Within r2SCAN+U+rVV10, W2HI5 (Amm2, No. 38) is found to have a largest atomic moment of 1.10 μB, a magnetisation of 0.00 T and a lead of parallel spins over the best other order of -446.5 meV per magnetic atom.

Tl7Ni2F11 (Imm2, No. 44) was studied in r2SCAN+U, where its largest atomic moment equals 1.73 μB, its magnetisation equals 0.00 T and its lead of parallel spins over the best other order equals -56.8 meV per magnetic atom.

Within r2SCAN+U, iron(III) niobate (FeNbO4) (C2/m, No. 12) is found to have a largest atomic moment of 3.93 μB, a magnetisation of 0.00 T and a lead of parallel spins over the best other order of -86 meV per magnetic atom.

Within DFT (r2SCAN), nickel oxide (NiO) (Fm-3m, No. 225) is found to have a largest atomic moment of 1.57 μB, a magnetisation of 0.00 T and a lead of parallel spins over the best other order of -168 meV per magnetic atom. When it is measured, the ordered moment is 2 μB (rock salt, for Ni).

Within DFT (r2SCAN), TiRhGa (P6_3/mmc, No. 194) is found to have a largest atomic moment of 0.51 μB, a magnetisation of 0.00 T, a size of the spin polarisation at Fermi level of 0.0 % and a lead of parallel spins over the best other order of -42 meV per magnetic atom.

Within DFT (r2SCAN), MnP-type iron(II) sulfide is found to have a largest atomic moment of 3.18 μB, a magnetisation of 0.00 T, a size of the spin polarisation at Fermi level of 0.0 % and a lead of parallel spins over the best other order of -184 meV per magnetic atom. As measured, FeS (hexagonal) has an ordered moment of 4 μB (for Fe, neutron diffraction).

Ba2As (R-3m, No. 166) was studied in r2SCAN+rVV10, where its largest atomic moment equals 0.05 μB, its magnetisation equals 0.07 T and its size of the spin polarisation at Fermi level equals 45 %.

Within DFT (r2SCAN), NaMnGe (P4/nmm, No. 129) is found to have a largest atomic moment of 3.91 μB, a magnetisation of 0.70 T, a size of the spin polarisation at Fermi level of 14 % and a lead of parallel spins over the best other order of 14 meV per magnetic atom.

Within DFT (r2SCAN), RbFeVS4 (I-4, No. 82) is found to have a largest atomic moment of 3.22 μB, a magnetisation of 0.00 T and a lead of parallel spins over the best other order of -9 meV per magnetic atom.

Within r2SCAN+rVV10, nickel hexacyanoplatinate (NiPt(CN)6) (Fm-3m, No. 225) is found to have a largest atomic moment of 1.68 μB, a magnetisation of 0.00 T and a lead of parallel spins over the best other order of -2 meV per magnetic atom.

Within r2SCAN+rVV10, GdTe2O5Cl (Cmcm, No. 63) is found to have a largest atomic moment of 6.91 μB, a magnetisation of 0.49 T and a lead of parallel spins over the best other order of 0.0 meV per magnetic atom.

Tl-2201 (Tl2Ba2CuO6) (I4/mmm, No. 139) was studied in DFT (r2SCAN), where its largest atomic moment equals 0.45 μB, its magnetisation equals 0.00 T, its size of the spin polarisation at Fermi level equals 0.0 % and its lead of parallel spins over the best other order equals -38 meV per magnetic atom.